Formula & Symmetry & Method & ε2^inter(3 eV) & ε2^inter(5 eV) \\
\hline
MnRhGe (manganese rhodium germanide) & P6₃/mmc, no. 194 & r2SCAN meta-GGA & 10 & 9.0 \\